| formula | space group | functional | powder d [pm/V] | largest d with pump and harmonic polarised alike [pm/V] | Miller ratio [pm/V] |
|---|---|---|---|---|---|
| AgAlP$_2$S$_6$ | No. 43 | r²SCAN | 3.25 | 6.26 | 0.047 |
| AsHO$_5$SrZn | No. 19 | r²SCAN | 0.15 | 0.21 | 0.015 |
| CsNa$_3$P$_4$O$_{12}$·4H$_2$O | No. 44 | r²SCAN | 0.43 | 0.70 | 0.246 |
| Y3WO6(BO3) | P63 | r²SCAN | 0.49 | 1.18 | 0.017 |
| Ba$_3$O$_{12}$SrW$_2$Zn$_2$ | No. 160 | r²SCAN | 0.17 | 0.25 | 0.004 |
| CH3NH3AsO2·H2O | P21 | r²SCAN | 0.30 | 0.50 | 0.076 |
| LaAg5F8 | I-4m2 | r²SCAN | 1.13 | 1.54 | 0.093 |
| CaMg2WO6 | R3 | r²SCAN | 2.60 | 3.37 | 0.115 |
| C$_8$H$_{20}$BNaO$_4$ | No. 18 | r²SCAN | 0.22 | 0.29 | 0.153 |
| AgCr$_2$O$_8$Sc | No. 119 | r²SCAN | 55.9 | 76.3 | 0.512 |
| InGaHfF6 | C2 | r²SCAN | 0.64 | 0.94 | 0.120 |
| O$_{12}$P$_3$TaZr | No. 161 | r²SCAN | 0.57 | 1.04 | 0.074 |
| CaHfO$_7$Si$_2$ | No. 5 | r²SCAN | 0.86 | 1.24 | 0.092 |
| chalcopyrite-type LiN$_2$P | - | r²SCAN | 2.61 | 3.57 | 0.098 |
| AsBa$_4$OSb | No. 107 | r²SCAN | 19.6 | 38.0 | 0.065 |
| O$_4$SrTlV | No. 19 | r²SCAN | 0.12 | 0.16 | 0.004 |
| SrCaSi2P4 | I-4 | r²SCAN | 20.7 | 28.3 | 0.047 |
| Cd$_2$Se$_3$Zn | No. 44 | r²SCAN | 24.9 | 36.3 | 0.148 |
| HfMgO$_6$W | No. 102 | r²SCAN | 1.28 | 2.68 | 0.025 |
| CaGa$_4$O$_7$ | No. 31 | r²SCAN | 0.86 | 1.43 | 0.093 |
| BeCdS$_2$ | No. 26 | r²SCAN | 5.99 | 12.2 | 0.075 |
| CdMg$_2$S$_2$Se | No. 36 | r²SCAN | 2.66 | 4.47 | 0.064 |
| SiTe | No. 36 | r²SCAN | 266 | 555 | 0.294 |
| Sr4Zn3F14 | P-62m | r²SCAN | 0.03 | 0.05 | 0.014 |